Computed values

TlBaZnBr5 (#15) | r2SCAN+rVV10 | mean Bader basin volume (Tl): 35.4 Å³ | mean Bader basin volume (Ba): 28.6 Å³ | mean Bader basin volume (Zn): 13.9 Å³ | mean Bader basin volume (Br): 43.0 Å³
Zr2CrTi3 (#194) | HSE | volume: 18 Å³ per atom
ZnAl2O4(001)–Pd(111) interface | r2SCAN+rVV10 with HSE06 band edges | electron barrier: 3.23 eV
1L-GaTe/Rh(110) | r2SCAN+rVV10 (remark: the sheet didn't stay whole) | unrelaxed work of separation: 2.052 J/m² | spacing: 2.012 Å | work function of the contact: 4.544 eV
CaNiRuP2 (#119) | HSE | sizes of the largest moments within atomic spheres (Ni): 0.56 μB | sizes of the largest moments within atomic spheres (Ru): 0.26 μB
Ca3GeO (#62) | r2SCAN with spin–orbit coupling (remark: The undoped crystal's own electrons and holes change the coefficient by 10 μV/K or more up to 10¹⁸ per cm³ at 600 K and up to 10¹⁹ at 900 K, and the second set's often at heavier doping and lower temperature too. Those values hang on the gap, and on giving electrons and holes the same relaxation time. r2SCAN usually makes a gap too narrow. HSE06 gives these bands a gap of 0.65 eV) | undoped Seebeck coefficient (a, 900 K): 24 μV/K
Mg6AuGa (#139), (100) surface, 7.4 Å slab | AM05 | work function: 3.4 eV
K2Mg(H2P2O7)2·2H2O (P-1) | r²SCAN | strongest infrared line: 2627 cm-1 | strongest infrared line's intensity: 8139 km/mol | total infrared intensity: 34563 km/mol | highest polar longitudinal frequency: 3477 cm-1